tetragonal ordered Cd0.2Zn0.8Se (No. 119), point defect Al(Zn), at (0, 0, 0.39), Wyckoff 4e, for the growth condition that minimizes the defect's E_f by r²SCAN with HSE06 band edges => formation energy with Fermi level in mid gap -0.35 eV